Computed values

Within r2SCAN+rVV10, amorphous Si54Al23La18B5 oxide (remark: a learned potential made the glass) is found to have a volumetric mass density of 3.24 g/cc.
triclinic C11H12Cl2N2OS (P-1, No. 2) was studied in r2SCAN+rVV10, where its splitting of the top two valence bands equals 0.08 eV.
Within r2SCAN+rVV10, triclinic C6H10Cl2N2O (P-1, No. 2) is found to have an energy above the convex hull of 164 meV/atom, an energy of cohesion of 4.42 eV/atom and a crystal density of 1.61 g/cc.
trigonal Cd2MgS3 (P-3m1, No. 164) was studied in HSE06 hybrid DFT, where its theoretical minimum direct energy gap equals 2.520 eV.